Computed values

We ran r²SCAN on Ta8Mn in I4/mmm and found that its density is 15.9 g/cm³.
We ran r²SCAN on In₂HfO₅ in P-1 and found that its density is 8.07 g/cm³, its energy above competing phases is 68 meV/atom and its cohesive energy is 5.69 eV/atom.
When Sc3WO6 in R32 is calculated with r2SCAN+U, the density is 5.84 g/cm³ and the energy above competing phases is 110 meV/atom.
We ran r2SCAN+U+rVV10 on MgMn₂SnO₆ in R3 and found that its density is 5.39 g/cm³ and its energy above competing phases is 48 meV/atom.
When amorphous Si₀.₃₂Al₀.₃₁B₀.₃₁Zr₀.₀₆O₁.₆₉ is calculated with r2SCAN+rVV10 (remark: a learned potential made the glass), the density is 2.547 g/cm³, the Young's modulus is 66.424 GPa, the mean coordination of the cations is 3.911, the mean bond length is 1.656 Å and the formation energy is -2.917 eV/atom.
When NaZnZr₂F₁₁ in C2/m is calculated with r²SCAN, the density is 3.74 g/cm³.
We ran r²SCAN on LaNiMn₂N₃ in I4/mmm and found that its density is 6.73 g/cm³, its energy above competing phases is 93 meV/atom, its cohesive energy is 4.93 eV/atom and its states at Fermi level is 0.12 per eV per atom.
We ran r2SCAN+rVV10 on glassy 83TiO2·17Bi2O3 (remark: a learned potential made the glass) and found that its density is 5.648 g/cm³, its Young's modulus is 93.9 GPa, its mean coordination of the cations is 5.78, its mean bond length is 2.067 Å and its formation energy is -2.82 eV/atom.
We ran r²SCAN on LaCoN₂ in I-42d and found that its density is 7.09 g/cm³, its energy above competing phases is 222 meV/atom, its cohesive energy is 5.14 eV/atom and its states at Fermi level is 0.37 per eV per atom.
When amorphous Ge₀.₄₂Te₀.₃S₀.₂₈ is calculated with r2SCAN+rVV10 (remark: a learned potential made the glass), the density is 4.501 g/cm³, the Young's modulus is 25.807 GPa, the mean coordination is 2.833, the mean bond length is 2.493 Å and the formation energy is -0.074 eV/atom.
We ran r²SCAN on Zn2Ti3Ta2O13 in P-1 and found that its density is 6.38 g/cm³, its energy above competing phases is 44 meV/atom and its cohesive energy is 6.37 eV/atom.
When LiMoO₂ in R-3m is calculated with r2SCAN+U, the density is 5.51 g/cm³ and the energy above competing phases is -33 meV/atom.